Computed values

1. HfZrO4 (HZO) (space group Pc, no. 7), (Al_Zr + Y_Zr) complex, ordered alloy phase: DFT-HSE06 (remark: the host may rearrange around Al_Zr–Y_Zr(+1); the host may rearrange around Al_Zr(+1)) binding energy of the complex (positive = bound) for Al_Zr^• + Y_Zr^× -> (Al_Zr–Y_Zr)^• 1.27 eV
2. β-Si3N4 (space group P63/m), P on Si's site next to a vacancy of N: DFT-r2SCAN (remark: P_Si–v_N can rearrange into a lower defect) binding energy of the complex (positive = bound) for P_Si^• + V_N^• -> (P_Si–V_N)^•• -0.05 eV, binding energy of the complex (positive = bound) for P_Si^• + V_N′ -> (P_Si–V_N)^× 2.37 eV, binding energy of the complex (positive = bound) for P_Si′ + V_N′′ -> (P_Si–V_N)′′′ 2.93 eV
3. β-Ga2O3 (space group C2/m), Zn on Ga's site next to Zr on Ga's site: PBE0 binding energy of the complex (positive = bound) for Zn_Ga^× + Zr_Ga^• -> (Zn_Ga–Zr_Ga)^• 0.18 eV, binding energy of the complex (positive = bound) for Zn_Ga′ + Zr_Ga^• -> (Zn_Ga–Zr_Ga)^× 0.56 eV
4. monoclinic hafnia, (Mg_Hf + Si_Hf) complex: DFT-HSE06 (remark: the host may rearrange around Mg_Hf–Si_Hf(+1); a lower state of Mg_Hf–Si_Hf(+1) may be missing) binding energy of the complex (positive = bound) for Mg_Hf^× + Si_Hf^• -> (Mg_Hf–Si_Hf)^• 1.24 eV
5. m-zirconium dioxide, (C_O + Ta_Zr) complex: DFT-HSE06 binding energy of the complex (positive = bound) for C_O′′ + Ta_Zr^• -> (C_O–Ta_Zr)′ 1.05 eV
6. monoclinic InGaZnO4 (IGZO) (space group P2/m, no. 10), (N_O + N_O) complex, ordered alloy phase: DFT-HSE06 binding energy of the complex (positive = bound) for Fermi energy at the conduction band edge -0.21 eV, binding energy of the complex (positive = bound) for neutral defects -0.03 eV
7. cubic yttria, (Ge_Y + O_i) complex: DFT-HSE06 binding energy of the complex (positive = bound) for Ge_Y^• + O_i^• -> (Ge_Y–O_i)^•• 0.38 eV, binding energy of the complex (positive = bound) for Ge_Y^• + O_i^× -> (Ge_Y–O_i)^• 0.50 eV, binding energy of the complex (positive = bound) for Ge_Y′ + O_i′′ -> (Ge_Y–O_i)′′′ -0.21 eV
8. rutile stannic oxide (space group P42/mnm, no. 136), (Nb_Sn + V_O) complex: DFT-HSE06 binding energy of the complex (positive = bound) for Nb_Sn^• + V_O^•• -> (Nb_Sn–V_O)^••• -0.56 eV, binding energy of the complex (positive = bound) for Nb_Sn^• + V_O^× -> (Nb_Sn–V_O)^• -0.23 eV